Computed values

r2SCAN run on Al4Zn3AuLa2 (space group #115) finished: energy above the convex hull = 32 meV per atom, cohesion energy = 3.57 eV atom⁻¹, density of states at the Fermi energy = 0.33 per eV per atom, unrenormalised electronic heat capacity coefficient = 7.8 mJ/(mol K²), mass per unit volume = 6.43 g/cm^3, formation energy E_f calculated with spin–orbit coupling (SOC) = -0.570 eV atom⁻¹